Computed values

[HSEsol] RbBiHf2O6 (space group P4mm, #99): V/N = 14.1 A^3/atom
[DFT-r2SCAN] Ti2Nb3Si3 (space group P63/mcm, #193): ρ = 6.10 g/cm3, cohesion energy = 6.05 eV atom⁻¹, density of states at the Fermi level = 0.969 per eV per atom
[rev-vdW-DF2] B2NP (space group P-6m2) (remark: doubtful): theoretical min. direct gap = 0.566 eV
[DFT-PBEsol] sudburyite (PdSb) (space group P63/mmc): resistivity–mean free path product in the basal plane = 10.04 10⁻¹⁶ Ω m², c-axis resistivity–mean free path product = 10.35 10⁻¹⁶ Ω m²
[DFT-r2SCAN] Fe6CoRh (space group I4/mmm, #139): ρ = 8.56 g/cm3, energy above the lowest-energy combination of other phases = 19 meV per atom, cohesion energy = 4.90 eV atom⁻¹, density of states at the Fermi level = 0.32 per eV per atom
[PET-OMat-S (machine-learned potential)] Hf3Si3N8 (space group Pm, #6): frequency of the lowest Γ-point optical mode (negative values denote imaginary frequencies) = -133.2 cm⁻¹
[r2SCAN+U] Na7Fe2O2Cl9 (space group C2/m, #12): V/N = 22.1 A^3/atom
[DFT (LDA)] Cs2TeI6 (space group Fm-3m, #225), pressure: 1.5 GPa (remark: without LO-TO splitting): highest optical phonon frequency at Γ = 179 cm⁻¹
[DFT-PBEsol] ZrO2 (space group P42/nmc, #137), uniaxial [110] strain of +2%: elastic strain energy = 5.545 meV per atom, σ_uniaxial (tensile > 0) = 8.300 GPa
[DFT-r2SCAN] Nb3Sb2Te5 (space group I-43m, #217): ρ = 7.96 g/cm3, cohesion energy = 4.04 eV atom⁻¹
[r2SCAN+U] CaCuMn2O6 (space group Cmmm, #65): theoretical minimum direct band gap = 1.44 eV
[r2SCAN+rVV10] TiSn2O4 (space group P42/mbc, #135): ρ = 5.47 g/cm3, energy above the lowest-energy combination of other phases = 28 meV per atom, cohesion energy = 5.58 eV atom⁻¹
[DFT-PBEsol] Pd2CuSb (space group P3m1, #156): ρ = 10.09 g/cm3, average nearest-neighbor distance = 2.616 Å, a = 3.074 Å, lattice constant c = 8.013 Å, average Sb-site bond length (12 nearest neighbors) = 2.882 Å
[DFT-HSE06] α-NaNH2 (space group Fddd): theoretical minimum direct band gap = 3.32 eV
[r2SCAN+rVV10] CsTl2BiBr6 (space group P21, #4): ρ = 5.48 g/cm3, cohesion energy = 2.81 eV atom⁻¹
[r2SCAN+rVV10] AgS3I (space group Pmna, #53): ρ = 4.31 g/cm3, cohesion energy = 2.85 eV atom⁻¹
[DFT-r2SCAN] Ga3N2P (space group Imm2, #44): V/N = 14.0 A^3/atom
[DFT-r2SCAN] BaCo4Se4 (space group I4/m, #87): site magnetic moment (max.) = 1.86 μ_B, spontaneous magnetization = 0.00 T, magnitude of the spin polarisation P at the Fermi energy = 0.0 %, energy gain of the FM state over the most stable alternative spin configuration = -75 meV per magnetic atom
[DFT-r2SCAN] SrMnGe (space group P4/nmm): net magnetic moment μ = 0.00 μB/atom
[DFT-r2SCAN] EuSO4 (space group P-3m1, #164) (remark: the magnetic order is undecided): site magnetic moment (max.) = 6.75 μ_B, spontaneous magnetization = 0.91 T, energy gain of the FM state over the most stable alternative spin configuration = 0.0 meV per magnetic atom
[DFT-PBE] CeHf3N5 (space group Cmcm, #63): site magnetic moment (max.) = 0.32 μ_B, spontaneous magnetization = 0.04 T, magnitude of the spin polarisation P at the Fermi energy = 72 %, energy gain of the FM state over the most stable alternative spin configuration = 2.3 meV per magnetic atom
[SevenNet-l3i5 (machine-learned potential)] Cu3Au-type PtCu3, biaxially strained by +1.5% in the (111) plane, cell otherwise fixed: frequency of the lowest Γ-point optical mode (negative values denote imaginary frequencies) = 116.1 cm⁻¹
[r2SCAN+rVV10] RbBr3 (space group Pnma, #62): V/N = 34.0 A^3/atom
[DFT-r2SCAN] TcI2Cl2 (space group P2/c, #13): theoretical electronic band gap = 1.14 eV